I₄MnNaTl (space group #82); r2SCAN; magnetic moment per formula unit: 0.00 μB
FePtRh (space group #107); LDA (VWN) (remark: not the ground state); total spin moment: 2.75 μB per formula unit
CdCl₂ (space group #166); r2SCAN+rVV10; total magnetic moment: 0.00 μB per formula unit
Ba2PrInSe5 (space group Cmc21); r2SCAN+rVV10 (remark: 4f moments left out); net moment: 0.00 μB/formula unit